First-principles data

r2SCAN meta-GGA gives V4CuNi3 (Fmm2) (under biaxial strain of +0.75% in the (001) plane) a maximum first-shell Cu–neighbour separation r_max of 2.646 angstrom and an εzz (z normal to the (001) plane) of -0.616 %.